First-principles data

Q: What does DFT-LDA give for HfMo2N4Ti (C2/m)?
A: The density of states within about 0.2 eV of the Fermi level is 0.429 states/eV per atom.

Q: What does r2SCAN+rVV10 give for Ra3Se7U (Imm2)?
A: The electrons per atom (filled shells, U 6d) is 2.4, the electrons per atom (filled shells, U 5f) is 2.9, the band centre from the valence band top (filled shells, U 5f) is -0.75 eV, the electrons per atom (filled shells, Se 4p) is 4.8 and the band centre from the valence band top (filled shells, Se 4p) is -2.45 eV.

Task: estimate the DFT (r2SCAN) result for HfPt5Si (P4/mmm).
Answer: elastic constant (C11) 338 GPa, elastic constant (C12) 215 GPa, elastic constant (C13) 170 GPa, elastic constant (C33) 387 GPa, elastic constant (C44) 86.9 GPa and elastic constant (C66) 137 GPa

Task: estimate the r2SCAN+rVV10 result for IrLaSr (P3m1).
Answer: volume 35 Å³ per atom